formula; symmetry; theory; transport spin polarization [%]
AuNpI₆; C2/m, monoclinic; r2SCAN+rVV10; -31
Cs2Ni2RhS4; Fmmm; r2SCAN+rVV10; -100
Tl₃Cr₂Cl₇; I4/mmm, tetragonal; r2SCAN+U+rVV10; 100
AcRhSbO; P4/nmm, tetragonal; r2SCAN meta-GGA; 26